Simulation summary

PBEsol+SOC run on Zr4Cr2IrRh in P4/mmm, on the lattice of Nb4Cr2IrRh finished: electronic density of states near the Fermi level (within about 0.2 eV) = 0.801 states/eV per atom, largest atomic spin magnetic moment = 0.490 μB, magnitude of the largest atomic orbital magnetic moment = 0.003 μB